Calculations on zinc tetraphosphide (P4_12_12) with r2SCAN meta-GGA yield a field gradient Vzz (Zn) of 5.95 ×10²¹ V/m², a field gradient's asymmetry (Zn) of 0.04, a quadrupole coupling size (Zn) of 17.6 MHz and a highest NQR line (Zn) of 5.27 MHz.

Calculations on zirconium lead oxide (Zr6Pb2O) (P4/mnc) with r2SCAN, for the best-conducting or the mean polarisation (remark: above a zero of ε1 at 0.38 eV that is too damped to count) yield an energy of the lowest plasmon for the best-conducting or the mean polarisation of 15.65 eV.

With GGA-PBEsol, we obtain for the (110) aluminium monoxycarbide surface (I-42d) (6.2-Å-thick slab) a surface energy of 1.8 J/m2.

Calculations on ordered Rb0.5K0.5MgAs (P4mm) with r2SCAN+rVV10 yield a hole mass (in the ab plane) of 0.56 m_e and a hole mass (along c) of 6.8 m_e.

With AK13, we obtain for Ca2MnWO6 (P21/c) a net moment of 0.5 μB/atom.

Calculations on hafnium manganese antimonide (HfMn2Sb2) (I4/mmm) with r2SCAN meta-GGA yield an energy of formation of 0.0 eV/atom.

Calculations on the Hf-Pt-Ni compound Hf3Pt2Ni (P2_1/m) with GGA-PBEsol yield a density of states within about 0.4 eV of the Fermi level of 0.691 states/eV per atom.

Calculations on CsBr (110) with a Co2Si (001) overlayer with r2SCAN+rVV10 (remark: this method failed a lab check: work of separation) yield a work of separation of 0.574 J/m².

Calculations on a Ta (110)/ZnO (10−10) stack with r2SCAN+rVV10 (remark: this method failed its lab check) yield a work of separation of 2.95 J/m², a work of adhesion (at most twice the metal's surface energy) of 2.95 J/m² and a contact angle of 88 degrees.

Calculations on C14H8ClCuN5O4 (Cc) with r2SCAN+rVV10 yield a quadrupole coupling size (Cl) of 0.870 MHz and a highest NQR line (Cl) of 0.500 MHz.

With r2SCAN + spin-orbit coupling, we obtain for the V-Ni-Rh compound V2NiRh5 (I4/mmm) a spin magnetisation of 0.09 T.

Calculations on amorphous silicon lanthanum aluminum oxynitride (La/(Si+La+Al) = 0.18, Al/(Si+La+Al) = 0.06, N/(N+O) = 0.59) with r2SCAN+rVV10 (remark: a learned potential made the glass) yield a density of 3.663 g/cm³, a Young's modulus of 132.981 GPa, a mean coordination of the cations of 4.528, a mean bond length of 1.951 Å and a formation energy of -1.967 eV/atom.

Calculations on rubidium cerium actinium sulfide (Rb4CeAc3S8) (R-3m) with r2SCAN+rVV10 yield an energy above hull of 5 meV/atom, a cohesive energy of 4.90 eV/atom, a density of 4.64 g/cm³ and a formation energy with spin-orbit coupling of -2.163 eV/atom.

With r2SCAN + spin-orbit coupling, we obtain for mobile holes (h⁺) in barium titanium oxide (Ba2Ti7O16) (R-3) a Seebeck coefficient at 900 K (doping 1e+18 per cm³) of 841 μV/K, a Seebeck coefficient at 900 K (doping 1e+19 per cm³) of 643 μV/K, a Seebeck coefficient at 900 K (doping 1e+20 per cm³) of 444 μV/K and a Seebeck coefficient at 900 K (doping 1e+21 per cm³) of 246 μV/K.

Calculations on the Zr-Co-Zn compound Zr3Co3Zn (Cmcm) with r2SCAN meta-GGA yield a nearest neighbours (Co–Co) of 2.34 Å, a nearest neighbours (Co–Zn) of 2.46 Å and a nearest neighbours (Zr–Co) of 2.46 Å.

Calculations on amorphous silicon magnesium oxynitride (Mg/(Si+Mg) = 0.09, N/(N+O) = 0.82) with r2SCAN+rVV10 (remark: a learned potential made the glass; this method failed its lab check; its conductivities tend to be low) yield a Allen-Feldman thermal conductivity at 300 K of 1.32 W/(m K) and a thermal diffusivity at 300 K of 0.635 mm²/s.

Calculations on the Sc-Ni-In compound ScNi2In2 (P-3m1) with r2SCAN meta-GGA yield a reflectance (450 nm) of 49 %, a reflectance (550 nm) of 45 %, a reflectance (633 nm) of 49 % and a reflectance (650 nm) of 49 %.

With r2SCAN meta-GGA, we obtain for ordered BaYAgSTe1.5Se0.5 (Cm) a volume of 29 Å³/atom.

Calculations on scandium hafnium zirconium oxide (Sc2HfZrO) (P4/mmm) with r2SCAN meta-GGA yield a unscreened plasma energy of free electrons of 2.54 eV, a least unscreened plasma energy over polarisations of 2.43 eV, a lowest plasmon of 7.46 eV, a plasmonic quality −ε1/ε2 at 633 nm of 0.22, a sunlight absorbed by an opaque piece of 41 % and a daylight through a 10 nm film of 27 %.

Calculations on the (110) surface plane of Ta-Tc-Ir-Al compound TaTcIrAl (F-43m) (13.1-Å-thick slab) with GGA-PBEsol yield a density of states within about 0.2 eV of the Fermi level of 0.423 states/eV per atom.

With r2SCAN+U, we obtain for LiTlCo2F8 (Cmmm) a sizes of spin moments (with spin-orbit coupling, Co) of 2.63 μB.

With r2SCAN meta-GGA, we obtain for strontium manganese copper germanide (Sr2MnCu3Ge4) (P-4m2) a field gradient Vzz (Sr) of 1.96 ×10²¹ V/m², a field gradient's asymmetry (Sr) of 0.32, a quadrupole coupling size (Sr) of 14.4 MHz, a highest NQR line (Sr) of 2.38 MHz, a field gradient Vzz (Mn) of 0.81 ×10²¹ V/m² and a field gradient's asymmetry (Mn) of 0.00.

With PET-OMat-S (machine-learned potential), we obtain for K2VCl3F (Immm) (remark: not the ground state; without LO-TO splitting) a top optical phonon of 409 cm-1.

With r2SCAN+rVV10 with HSE06 band edges, we obtain for the TiN (100)/ZrGeO4 (001) interface (remark: this method failed a lab check: a barrier's change between two metals on one substrate) an electron barrier of 0.838 eV and a hole barrier of 4.98 eV.

With r2SCAN meta-GGA, we obtain for 211 MAX phase Nb2AlC a phonon-limited resistivity at 300 K along the best direction in r2SCAN of 11.88 μΩ cm.

Calculations on CB electrons in barium ditelluride (Pnma) with r2SCAN + spin-orbit coupling (remark: The undoped crystal's own electrons and holes change the coefficient by 10 μV/K or more up to 10¹⁸ per cm³ at 600 K and up to 10¹⁹ at 900 K, and the second set's often at heavier doping and lower temperature too. Those values hang on the gap, and on giving electrons and holes the same relaxation time. r2SCAN usually makes a gap too narrow. HSE06 gives these bands a gap of 0.76 eV) yield a Seebeck coefficient at 300 K (doping 1e+18 per cm³) of -518 μV/K, a Seebeck coefficient at 300 K (doping 1e+19 per cm³) of -322 μV/K, a Seebeck coefficient at 300 K (doping 1e+20 per cm³) of -135 μV/K and a Seebeck coefficient at 300 K (doping 1e+21 per cm³) of -29 μV/K.

With r2SCAN+U, we obtain for RbCeHg2I8 (P-1) a magnetisation of 0.020 T.

Calculations on rubidium platinum fluoride (Rb2PtF8) (C2/m) with r2SCAN meta-GGA yield an electron density of states mass of 29 m_e, an effective density of conduction states at 300 K of 3.8e+21 per cm³, a distance to the next conduction band of its spin of 2.12 eV, a hole density of states mass of 23 m_e, an effective density of valence states at 300 K of 2.7e+21 per cm³ and a distance to the next valence band of its spin of 0.00 eV.

Calculations on the (110) surface of olivine FePO4 (Pnma) (ending in O over O, P, half a plane of O, Fe, half a plane of O, O, O and P, from the bulk band edges) with HSE06 hybrid DFT yield a surface electron affinity of 7.5 eV.

Calculations on thallium praseodymium dysprosium telluride (Tl3Pr2DyTe6) (C2/m) with r2SCAN+rVV10 shifted to the HSE06 gap yield a refractive index at 589 nm (along b) of 3.59, a refractive index at 589 nm (at 19° from a) of 3.59 and a refractive index at 589 nm (at 37° from c) of 3.61.

Calculations on CeAmS3 (Pnma) with r2SCAN meta-GGA yield a volume of 23 Å³/atom.

Calculations on the Mo-Ni-Bi compound MoNiBi4 (P2_12_12) with r2SCAN+rVV10 yield an energy of formation of 0.3 eV/atom.